Calculated properties

crystal; space group; case; functional; result
monoclinic ordered CaSe0.75S0.25; P2/c; T = 600 K; r2SCAN+rVV10; "third- to second-order force ratio F_3/F_2 in percent at classical thermal displacements 25; percentage contribution of four-phonon processes to the scattering of heat-carrying phonons 12"
rhombohedral HfLa2SrO6; R3; T = 300 K; r²SCAN; "third- to second-order force ratio F_3/F_2 in percent at classical thermal displacements 15; percentage contribution of four-phonon processes to the scattering of heat-carrying phonons 4; percentage of lattice thermal conductivity from wave-like tunnelling 7"
rhombohedral cadmium oxide; R3m; T = 300 K; r²SCAN; "third- to second-order force ratio F_3/F_2 in percent at classical thermal displacements 25; percentage contribution of four-phonon processes to the scattering of heat-carrying phonons 21; percentage of lattice thermal conductivity from wave-like tunnelling 1"
trigonal Ca2SrSb2; P-3m1; T = 600 K; r2SCAN+rVV10; "third- to second-order force ratio F_3/F_2 in percent at classical thermal displacements 27; percentage contribution of four-phonon processes to the scattering of heat-carrying phonons 14; percentage of lattice thermal conductivity from wave-like tunnelling 6"
orthorhombic silicon disulfide; Pna2_1; T = 600 K; r²SCAN; "third- to second-order force ratio F_3/F_2 in percent at classical thermal displacements 22; percentage contribution of four-phonon processes to the scattering of heat-carrying phonons 22; percentage of lattice thermal conductivity from wave-like tunnelling 7"
NbSbO4; Pna21; at 600 K; r²SCAN; "third- to second-order force ratio F_3/F_2 in percent at classical thermal displacements 20; percentage contribution of four-phonon processes to the scattering of heat-carrying phonons 24; percentage of lattice thermal conductivity from wave-like tunnelling 58"
orthorhombic VLiPO4; Cmcm; T = 300 K; r2SCAN+U; "third- to second-order force ratio F_3/F_2 in percent at classical thermal displacements 15; percentage contribution of four-phonon processes to the scattering of heat-carrying phonons 7; percentage of lattice thermal conductivity from wave-like tunnelling 3"
monoclinic palladium diphosphide; C2/c; T = 600 K; r²SCAN; "third- to second-order force ratio F_3/F_2 in percent at classical thermal displacements 19; percentage contribution of four-phonon processes to the scattering of heat-carrying phonons 13; percentage of lattice thermal conductivity from wave-like tunnelling 0.00"
orthorhombic YGd7O12; I2_12_12_1; T = 600 K; r²SCAN; "third- to second-order force ratio F_3/F_2 in percent at classical thermal displacements 21; percentage contribution of four-phonon processes to the scattering of heat-carrying phonons 5; percentage of lattice thermal conductivity from wave-like tunnelling 16"
monoclinic InCuTeS; Cc; T = 300 K; r2SCAN+rVV10; "third- to second-order force ratio F_3/F_2 in percent at classical thermal displacements 23; percentage contribution of four-phonon processes to the scattering of heat-carrying phonons 17; percentage of lattice thermal conductivity from wave-like tunnelling 1"
Y2Te2S; Ibam; at 600 K; r2SCAN+rVV10; "third- to second-order force ratio F_3/F_2 in percent at classical thermal displacements 25; percentage contribution of four-phonon processes to the scattering of heat-carrying phonons 23; percentage of lattice thermal conductivity from wave-like tunnelling 21"
Al2SbP; P-4m2; at 600 K; r2SCAN+rVV10; "third- to second-order force ratio F_3/F_2 in percent at classical thermal displacements 24; percentage contribution of four-phonon processes to the scattering of heat-carrying phonons 20; percentage of lattice thermal conductivity from wave-like tunnelling 0.00"
stannite copper zinc silicon selenide; -; T = 300 K; r²SCAN; "third- to second-order force ratio F_3/F_2 in percent at classical thermal displacements 21; percentage contribution of four-phonon processes to the scattering of heat-carrying phonons 14; percentage of lattice thermal conductivity from wave-like tunnelling 2"
rhombohedral scandium iodide; R-3; T = 300 K; r2SCAN+rVV10; "third- to second-order force ratio F_3/F_2 in percent at classical thermal displacements 20; percentage contribution of four-phonon processes to the scattering of heat-carrying phonons 12; percentage of lattice thermal conductivity from wave-like tunnelling 6"
monoclinic ordered Ba0.2Ca0.8Te; C2/m; T = 600 K; r2SCAN+rVV10; "third- to second-order force ratio F_3/F_2 in percent at classical thermal displacements 27; percentage contribution of four-phonon processes to the scattering of heat-carrying phonons 14; percentage of lattice thermal conductivity from wave-like tunnelling 10"
CdAs2; Pna21; at 600 K; r2SCAN+rVV10; "third- to second-order force ratio F_3/F_2 in percent at classical thermal displacements 26; percentage contribution of four-phonon processes to the scattering of heat-carrying phonons 22; percentage of lattice thermal conductivity from wave-like tunnelling 5"
orthorhombic La2BaSe4; Cmcm; T = 300 K; r2SCAN+rVV10; "third- to second-order force ratio F_3/F_2 in percent at classical thermal displacements 20; percentage contribution of four-phonon processes to the scattering of heat-carrying phonons 22; percentage of lattice thermal conductivity from wave-like tunnelling 13"
tetragonal iron distannide; I4/mcm; T = 300 K; r²SCAN; "third- to second-order force ratio F_3/F_2 in percent at classical thermal displacements 17; percentage contribution of four-phonon processes to the scattering of heat-carrying phonons 8; percentage of lattice thermal conductivity from wave-like tunnelling 2"
Dy2OS2; P21/c; at 300 K; r²SCAN; "third- to second-order force ratio F_3/F_2 in percent at classical thermal displacements 15; percentage contribution of four-phonon processes to the scattering of heat-carrying phonons 4; percentage of lattice thermal conductivity from wave-like tunnelling 6"
AgGeSbO5; C2/c; at 600 K; r²SCAN; "third- to second-order force ratio F_3/F_2 in percent at classical thermal displacements 22; percentage contribution of four-phonon processes to the scattering of heat-carrying phonons 28; percentage of lattice thermal conductivity from wave-like tunnelling 37"
trigonal Zn2CaP2; P-3m1; T = 300 K; r²SCAN; "third- to second-order force ratio F_3/F_2 in percent at classical thermal displacements 21; percentage contribution of four-phonon processes to the scattering of heat-carrying phonons 7; percentage of lattice thermal conductivity from wave-like tunnelling 2"
trigonal GdLi3Sb2; P-3m1; T = 300 K; r²SCAN; "third- to second-order force ratio F_3/F_2 in percent at classical thermal displacements 20; percentage contribution of four-phonon processes to the scattering of heat-carrying phonons 15; percentage of lattice thermal conductivity from wave-like tunnelling 2"
tetragonal PtSe; P4_2/mmc; T = 600 K; r²SCAN; "third- to second-order force ratio F_3/F_2 in percent at classical thermal displacements 20; percentage contribution of four-phonon processes to the scattering of heat-carrying phonons 16; percentage of lattice thermal conductivity from wave-like tunnelling 1"
tetragonal CoZnON; P4/nmm; T = 300 K; r²SCAN; "third- to second-order force ratio F_3/F_2 in percent at classical thermal displacements 20; percentage contribution of four-phonon processes to the scattering of heat-carrying phonons 11; percentage of lattice thermal conductivity from wave-like tunnelling 1"